Simulation summary

compound  symmetry  method  result  lab value
Cs$_{2}$PtTe$_{2}$  Immm  HSE  theoretical band gap 1.8 eV  -
Ba2Ag2SbAs  P-6m2  r2SCAN+rVV10  shear modulus 31.3 GPa; Young's modulus 77.5 GPa; Poisson ratio 0.24; density 6.50 g/cm³; hydrostatic bulk modulus 46.9 GPa; universal anisotropy index 0.28  -
YMgCu$_{10}$  Pmmm  r²SCAN  nearest neighbours (Cu–Cu) 2.42 Å; nearest neighbours (Mg–Cu) 2.73 Å; nearest neighbours (Y–Cu) 2.89 Å  -
Mn$_{2}$(HPO$_{3}$)F$_{2}$  Pnma  r2SCAN+U  net magnetic moment 0.0 μB per atom  -
Pb$_{2}$TcBr$_{8}$  C2/m  r2SCAN+rVV10 shifted to the HSE06 gap  theoretical onset above band gap 0.01 eV; onset of direct absorption at 10 per μm 2.26 eV; direct absorption at 589 nm 0.00 per μm; efficiency of an ideal solar cell 0.5 μm thick by direct absorption 17.7 %  -
6H-cadmium(II) iodide  P$\bar{3}$m1  r2SCAN+rVV10  energy above hull 0.0 meV/atom; cohesive energy 2.12 eV/atom; density 5.64 g/cm³; formation energy with spin-orbit coupling -0.696 eV/atom  CdI2 (CdI2 type, P-3m1): formation enthalpy -48 kcal/mol (298 K); CdI2 (phase not stated): cohesive energy 1.82 eV per atom (heats of formation); CdI2 (α, hexagonal): density 5.67 g/cm³ (303 K)
TaNi$_{2}$Si$_{2}$  I4/mmm  DFT-LDA  density of states within about 0.2 eV of the Fermi level 0.464 states/eV per atom  -
Ti4Zr4Bi3Sb  Amm2  DFT-LDA  density of states within about 0.4 eV of the Fermi level 1.084 states/eV per atom  -